When intermetallic Zr6IrGa2 (space group P-62m) is calculated with r²SCAN, the 11 component of the elastic stiffness tensor in Voigt notation is 187 GPa, the 12 component of the elastic stiffness tensor in Voigt notation is 80.2 GPa, the 13 component of the elastic stiffness tensor in Voigt notation is 84.7 GPa, the 33 component of the elastic stiffness tensor in Voigt notation is 171 GPa and the 44 component of the elastic stiffness tensor in Voigt notation is 59.8 GPa. We ran r²SCAN on intermetallic Ca2IrCuGa (space group Imm2) and found that its optical reflectivity R at 450 nm is 46 %, its optical reflectivity R at 550 nm is 50 %, its optical reflectivity R at 633 nm is 50 % and its optical reflectivity R at 650 nm is 50 %. We ran HSE on the gold silicide AuSi (space group Pnma) (same cell size and shape as AuAl) and found that its frequency of the lowest Γ-point optical mode (negative values denote imaginary frequencies) is 26.06 1/cm. We ran r²SCAN on the lithium scandium antimonide LiSc3Sb4 (space group Pm-3m) and found that its shear modulus is 18 GPa and its Young's modulus of elasticity is 50 GPa. We ran PET-OMat (a learned potential that was trained on PBE), at its own relaxed structure and not DFT's on cubic perovskite calcium zirconate and found that its ΔE_f is -3.1 eV/atom. In experiments on CaZrO3 (Pnma), the formation enthalpy is -1766.9 kJ/mol (298 K). We ran r²SCAN+U on the zinc manganese gallium oxide ZnMn2GaO6 (space group P1) and found that its compression modulus is 200 GPa. We ran r²SCAN on the barium platinum oxide Ba3Pt2O9 (space group R-3c) (at T = 600 K) (remark: metallic, and in good metals electrons carry most of the heat; the lattice part leaves out scattering by electrons, so may be too high) and found that its lattice component of thermal conductivity (κ_l) is 1.2 W/(m K), its κ_lat without phonon-isotope scattering is 1.2 W/(m K), its lattice thermal conductivity at a grain size of 100 nm is 1.0 W/(m K), its lattice component of thermal diffusivity is 0.43 mm²/s, its constant-volume heat capacity is 2.71 MJ/(m³ K) and its specific-heat-weighted anharmonic phonon linewidth in percent of frequency is 4.5. We ran r²SCAN + spin-orbit coupling on holes in Be2 Ge1 P4 Si1 (space group I-4) and found that its thermoelectric power at room temperature and a carrier density of 1e+18 cm⁻³ is 515 uV/K, its thermoelectric power at room temperature and a carrier density of 1e+19 cm⁻³ is 323 uV/K, its thermoelectric power at room temperature and a carrier density of 1e+20 cm⁻³ is 156 uV/K and its thermoelectric power at room temperature and a carrier density of 1e+21 cm⁻³ is 44 uV/K. We ran r²SCAN on intermetallic Y4Co (space group Fdd2) and found that its Bader partial charge averaged over Y sites is 0.72 e and its Bader partial charge averaged over Co sites is -2.87 e. When Sc2In3Al (space group Cmmm) is calculated with r²SCAN, the compression modulus is 72 GPa. When Sc6Mg2CS (space group Fm-3m) is calculated with r²SCAN, the electronic density of states at the Fermi level N(E_F) is 0.71 per eV per atom. When the strontium holmium oxide SrHo2O4 (space group Pnma) is calculated with r²SCAN, the K/μ is 1.77, the longitudinal elastic wave velocity (v_l) is 5.30 km/s, the S-wave velocity V_S is 3.01 km/s, the average sound velocity is 3.35 km/s, the Debye temperature (Θ_D) is 410 K and the minimum lattice contribution to the thermal conductivity is 1.1 W/(m K).